Calculated properties

[BEEF-vdW] Pd₃AuSn₂Sb₆ (R3̄, no. 148): conventional cell volume (hexagonal axes, Z = 3) = 899.5 Å³